At the r2SCAN level, La3Ag9Al2 (space group Immm, #71) shows an average Bader charge of La of 1.52 e, an average Bader charge of Ag of -0.66 e and an average Bader charge of Al of 0.66 e.
At the r2SCAN level, La2GeSi (space group Amm2) shows an average Bader charge of La of 1.25 e, an average Bader charge of Ge of -1.25 e and an average Bader charge of Si of -1.25 e.
At the r²SCAN+U level, Co3Mn2Cr3O16 (space group Cm, #8) shows an average Bader charge of Co of 1.68 e, an average Bader charge of Mn of 2.02 e, an average Bader charge of Cr of 2.06 e and an average Bader charge of O of -0.95 e.
At the r2SCAN level, Ir2FeSi (space group P4/mmm) shows an average Bader charge of Ir of -1.22 e, an average Bader charge of Fe of 0.74 e and an average Bader charge of Si of 1.69 e.
According to r2SCAN, YNiGa2Al2 (space group Cmcm) has an average Bader charge of Y of 1.58 e, an average Bader charge of Ni of -3.10 e, an average Bader charge of Ga of -0.50 e and an average Bader charge of Al of 1.27 e.
At the r2SCAN level, BaCuGa6 (space group P4/mmm, #123) shows an average Bader charge of Ba of 1.17 e, an average Bader charge of Cu of -0.37 e and an average Bader charge of Ga of -0.13 e.
At the r²SCAN+rVV10 level, KTcBr3 (space group C2/m, #12) shows an average Bader charge of K of 0.85 e, an average Bader charge of Tc of 0.84 e and an average Bader charge of Br of -0.56 e.
At the r²SCAN+rVV10 level, Sr3SbAs2 (space group P-62m) shows an average Bader charge of Sr of 1.41 e, an average Bader charge of Sb of -1.38 e and an average Bader charge of As of -1.42 e.
At the r2SCAN level, Zr2Rh3In (space group P-3m1) shows an average Bader charge of Zr of 1.69 e, an average Bader charge of Rh of -1.24 e and an average Bader charge of In of 0.34 e.
According to r2SCAN, La2Ni3ZnSn4 (space group P-4m2, #115) has an average Bader charge of La of 1.51 e, an average Bader charge of Ni of -0.62 e, an average Bader charge of Zn of -0.11 e and an average Bader charge of Sn of -0.26 e.
According to r2SCAN, NbRuIrPt (space group Pmmm, #47) has an average Bader charge of Nb of 1.59 e, an average Bader charge of Ru of -0.13 e, an average Bader charge of Ir of -0.66 e and an average Bader charge of Pt of -0.80 e.
At the r2SCAN level, ZrMnAl (space group Imma) shows an average Bader charge of Zr of 1.10 e, an average Bader charge of Mn of -0.83 e and an average Bader charge of Al of -0.27 e.
According to r2SCAN, TiCrGaC (space group P-3m1) has an average Bader charge of Ti of 1.51 e, an average Bader charge of Cr of 1.06 e, an average Bader charge of Ga of -0.73 e and an average Bader charge of C of -1.84 e.
According to r²SCAN+rVV10, Tl3I2Br (space group Immm, #71) has an average Bader charge of Tl of 0.62 e, an average Bader charge of I of -0.59 e and an average Bader charge of Br of -0.68 e.
According to r2SCAN, NaLi2Cl3 (space group I4/mmm) has an average Bader charge of Na of 0.87 e, an average Bader charge of Li of 0.92 e and an average Bader charge of Cl of -0.90 e.
According to r2SCAN, Pd6BiSe (space group R-3m, #166) has an average Bader charge of Pd of -0.09 e, an average Bader charge of Bi of 0.64 e and an average Bader charge of Se of -0.12 e.